YAgO2 (P2/c) was studied in HSE06, where its formation energy equals -2.3 eV/atom. Within r2SCAN with HSE06 band edges, a substitutional Al impurity at the Si site (AlSi) in CZSiS (Pmn21) (growth conditions most conducive to defect formation) is found to have a formation energy with Fermi level at valence band top (charge 0) of 1.02 eV and a formation energy with Fermi level at valence band top (charge -1) of 1.18 eV. FePtCu3 (Cm) was studied in PBEsol, where its volume equals 12 Å³/atom. PbPd on amorphous ZrO2 was studied in r2SCAN (remark: a learned potential made the glass), where its work function of the parted electrode equals 3.943 eV and its unrelaxed work of separation equals 0.204 J/m². Within r2SCAN, La2Pd4Ga3 (Cmce) is found to have a nearest neighbours (Pd–Ga) of 2.59 Å and a nearest neighbours (La–Pd) of 2.96 Å. Within r2SCAN, Y3Pt4Zn4 (Immm) is found to have a shear modulus of 28.0 GPa, a Young's modulus of 78.0 GPa, a Poisson ratio of 0.39, a density of 10.5 g/cm³, a hydrostatic bulk modulus of 119 GPa and a universal anisotropy index of 1.7. Zr5Te6 (P-3m1) was studied in r2SCAN+rVV10, where its highest phonon frequency equals 221 cm-1, its mean phonon frequency equals 134 cm-1, its Debye temperature of the mean phonon frequency equals 257 K, its widest phonon gap equals 0 cm-1, its zero point energy equals 24.9 meV/atom and its isochoric specific heat at 298 K equals 0.216 J/(g K). PdAs (Pnma) was studied in r2SCAN, where its formation energy equals -0.3 eV/atom. Within r2SCAN, Ba2Ge (Fm-3m) is found to have a net magnetic moment of 0.0 μB/atom. Within r2SCAN+U, Bi2FeO6 (P42/mnm) is found to have a states at the Fermi level per eV per atom of its element (Bi 6s) of 0.22, a states at the Fermi level per eV per atom of its element (Bi 6p) of 0.015, a states at the Fermi level per eV per atom of its element (Fe 3d) of 0.33 and a states at the Fermi level per eV per atom of its element (O 2p) of 0.15. Within r2SCAN, Ti6Bi2As (P-62m) is found to have an absorption of a small sphere in water (400 to 700 nm) of 16 μm²/μm³ and an absorption of a small sphere in water (700 to 1350 nm) of 4.0 μm²/μm³. Within r2SCAN, CuAgGa2S2Se2 (P1) (fixed CuAgIn2S2Se2 cell) is found to have a lowest optical phonon at the zone centre (negative if imaginary) of 44.33 cm⁻¹. Within r2SCAN+rVV10, La2BiSe (R-3m) is found to have a states at the Fermi level per eV per atom of its element (La 5d) of 0.68, a states at the Fermi level per eV per atom of its element (La 4f) of 0.14, a states at the Fermi level per eV per atom of its element (Bi 6s) of 0.002, a states at the Fermi level per eV per atom of its element (Bi 6p) of 0.12 and a states at the Fermi level per eV per atom of its element (Se 4p) of 0.051. Ag3SbSe4 (Pmn21) was studied in r2SCAN+rVV10, where its mean on site force constant (Ag) equals 49 N/m, its mean on site force constant (Sb) equals 212 N/m and its mean on site force constant (Se) equals 104 N/m. YSc2Hf3N6 (C2/m) was studied in r2SCAN, where its bulk modulus equals 235 GPa. A neutral N vacancy defect (Va_N) in Ti7VN8 (Fm-3m) (24e site (0.25, 0, 0), under N-rich conditions) was studied in r2SCAN, where its unrelaxed formation energy equals 3.19 eV and its change of net moment equals -0.5 μB. BaFe2(P2O7)2 (C2/c) was studied in r2SCAN+U and HSE06, where its highest polar longitudinal frequency equals 1244 cm-1. Within r2SCAN, the (10-11) facet of ZnPdF6 (R-3) (half a plane of Zn termination above F) is found to have a filled surface states above valence top of 0.88 eV and a tensile surface stress averaged over directions of -1.1 N/m. Within r2SCAN, the (100) surface of delta-NiIn (Pm-3m) (ending in half a plane of Ni over In) is found to have a work function of 4.4 eV. Within LDA, CoCuAl2 (Cmme) is found to have a density of states within about 0.4 eV of the Fermi level of 0.162 states/eV per atom. Within r2SCAN, Sc8GeP3Se4 (R-3m) is found to have a resistivity times mean free path along worst axis of 24.6 ×10⁻¹⁶ Ω m². Within r2SCAN, Cs2Pt(CN)4 (Imma) is found to have an electron mass (along a) of 0.41 m_e, an electron mass (along b) of 1.9 m_e and an electron mass (along c) of 2.2 m_e. Within r2SCAN, CuS (P42/mmc) is found to have a lattice constant a of 3.445 Å, a lattice constant c of 6.016 Å, a density of 4.448 g/cm³, a mean distance to the nearest neighbour of 2.287 Å and a mean distance from S to its 4 nearest neighbours of 2.287 Å. In the lab, CuS (covellite, P63/mmc) shows a density of 4.7 g/cm³ (specific gravity). MgCd2WN4 (I-42m) was studied in PET-MAD-S 1.6 (machine-learned potential), where its shear modulus (Hill average) equals 47.59 GPa, its Young's modulus (Hill average) equals 126.1 GPa, its elastic constant C11 equals 159.8 GPa, its elastic constant C12 equals 94.85 GPa, its elastic constant C13 equals 100.7 GPa and its elastic constant C33 equals 171.8 GPa.